First-principles data

According to r²SCAN, Sc2ZrN3 in Immm, #71 has a luminous transmittance of a 10 nm thick film of 94 %, an energy width ΔE of the hyperbolic window of 0.00 eV and an interband ε2 averaged over 800–2500 nm of 0.80.
According to r²SCAN, Ba4PtAg in P4/mmm, #123 has a luminous transmittance of a 10 nm thick film of 76 %, an energy width ΔE of the hyperbolic window of 0.00 eV and an interband ε2 averaged over 800–2500 nm of 26.
According to r²SCAN, Ca2Ag3 in R-3m has a luminous transmittance of a 10 nm thick film of 44 %, an energy width ΔE of the hyperbolic window of 0.00 eV and an interband ε2 averaged over 800–2500 nm of 31.
According to r²SCAN, Sr2CaAu in Cmcm, #63 has a luminous transmittance of a 10 nm thick film of 55 %, an energy width ΔE of the hyperbolic window of 0.00 eV and an interband ε2 averaged over 800–2500 nm of 28.
According to r2SCAN+rVV10, La2Te in Cmcm, #63 has a luminous transmittance of a 10 nm thick film of 45 %, an energy width ΔE of the hyperbolic window of 0.00 eV and an interband ε2 averaged over 800–2500 nm of 32.
At the r2SCAN+rVV10 level, Ba8Pt3Cu in R-3m, #166 shows a luminous transmittance of a 10 nm thick film of 54 %, an energy width ΔE of the hyperbolic window of 0.00 eV and an interband ε2 averaged over 800–2500 nm of 19.
At the r2SCAN+rVV10 level, Ba4RhAuZn2 in P-6m2, #187 shows a luminous transmittance of a 10 nm thick film of 40 %, an energy width ΔE of the hyperbolic window of 0.00 eV and an interband ε2 averaged over 800–2500 nm of 29.
At the r²SCAN level, Ca4PdAg in P4/mcc, #124 shows a luminous transmittance of a 10 nm thick film of 59 %, an energy width ΔE of the hyperbolic window of 0.00 eV and an interband ε2 averaged over 800–2500 nm of 28.
According to r2SCAN+rVV10, MgInAs in R-3m, #166 has a luminous transmittance of a 10 nm thick film of 17 %, an energy width ΔE of the hyperbolic window of 0.09 eV and an interband ε2 averaged over 800–2500 nm of 4.3.
According to r²SCAN, ScTiN2 in R-3m, #166 has a luminous transmittance of a 10 nm thick film of 70 %, an energy width ΔE of the hyperbolic window of 0.00 eV and an interband ε2 averaged over 800–2500 nm of 4.5.
According to r²SCAN, La6RhPt5 in C2/m, #12 has a luminous transmittance of a 10 nm thick film of 36 %, an energy width ΔE of the hyperbolic window of 0.00 eV and an interband ε2 averaged over 800–2500 nm of 8.2.
At the r²SCAN level, ordered Hf0.375Zr0.625N in R-3m, #166 shows a luminous transmittance of a 10 nm thick film of 63 %, an energy width ΔE of the hyperbolic window of 0.00 eV and an interband ε2 averaged over 800–2500 nm of 16.